formula  symmetry  functional  result
tetragonal CaScRh$_2$  P4/mmm, no. 123  OFR2  unit-cell volume 71.18 Å³; number of formula units Z 1
trigonal NbTa$_5$C$_6$  P$\bar{3}$m1, no. 164  r2SCAN meta-GGA  unit cell volume 133.6 Å³; number of atoms in the cell 12; volume per atom 11.13 Å³
tetragonal SnSi$_9$  I$\bar{4}$m2, no. 119  GFN1-xTB (tight binding)  unit cell volume 456.4 Å³; number of formula units Z 2
trigonal Ti$_2$PbCN$_2$  P3m1, no. 156  optB88-vdW  cell volume 76.18 Å³; number of atoms in the cell 6